Computed values

r²SCAN+rVV10 run on Pb21CoV7O32(PO4)6 [R3] finished: cell volume per atom = 14.2 A^3/atom
r2SCAN meta-GGA run on Pb4HgSe5 [C2/m] finished: cell volume per atom = 28.4 A^3/atom
PET-MAD-S 1.6 (machine-learned potential) run on Rb2PdSSe [C2/m], C2/m order with 100% unlike pairs finished: cell volume per atom = 27.8 A^3/atom
HISS run on Ta3Mo2WB6 [C2] finished: cell volume per atom = 10.6 A^3/atom
DFT (PBEsol) run on RuCo3Ni3 [R3m] finished: cell volume per atom = 10.9 A^3/atom
DFT (PBEsol) run on Si3GeC4 [P3m1] finished: cell volume per atom = 10.7 A^3/atom
HSE06 hybrid DFT run on Pd4LiAg2 [Immm] finished: cell volume per atom = 15.5 A^3/atom
r2SCAN meta-GGA run on Cm2O2(CO3) [Cmcm] finished: cell volume per atom = 13.4 A^3/atom